Calculations on NbVP (niobium vanadium phosphide) in Pnma, No. 62 with r²SCAN yield a superconducting gap of 0.50 meV, a gap spread of 32 %, a London penetration depth of 59 nm, a coherence length of 110 nm, a Sommerfeld coefficient with phonon enhancement of 6.5 mJ/(K² mol of formula units) and a states of both spins at Fermi level of 0.59 per eV per atom. Calculations on Pb₂TeF₂ in I4/mmm, No. 139 with HSE yield a calculated band gap of 0.8 eV. Calculations on the (111) surface of CsCl-type RhGa (terminated by a half layer of Ga over Rh) with r²SCAN yield a work function of 4.4 eV. Calculations on MgVO₂ (magnesium vanadium oxide) in R3̄m, No. 166 with r²SCAN+U yield a highest phonon frequency of 674 cm-1, a mean phonon frequency of 375 cm-1, a Debye temperature of the mean phonon frequency of 720 K, a widest phonon gap of 0 cm-1, a zero point energy of 69.8 meV/atom and an isochoric specific heat at 298 K of 0.705 J/(g K). Calculations on NaCu₃MnS₄ (sodium copper manganese sulfide) in P4̄3m, No. 215 with r²SCAN yield a permittivity at 633 nm (ε1) of 3.9 and a permittivity at 633 nm (ε2) of 2.4. With r²SCAN, we obtain for Cu2InBSe4 in I-4 a volume of 21 Å³/atom. With r²SCAN, we obtain for Sc₃RuGe₃ (scandium ruthenium germanide) in C2/m, No. 12 an electrons per atom (filled shells, Sc 3d) of 1.8, a band centre from the Fermi level (filled shells, Sc 3d) of -1.78 eV, an electrons per atom (filled shells, Ru 4d) of 7.5, a band centre from the Fermi level (filled shells, Ru 4d) of -2.43 eV, an electrons per atom (filled shells, Ge 4s) of 1.4 and a band centre from the Fermi level (filled shells, Ge 4s) of -9.01 eV. With PET-OMat-S (machine-learned potential), we obtain for a neutral Nb vacancy (15-fold site) in intermetallic Nb₅GaSn₂ in C2/c, No. 15 (32-atom cell, from the pure elements) a formation energy of 1.8 eV.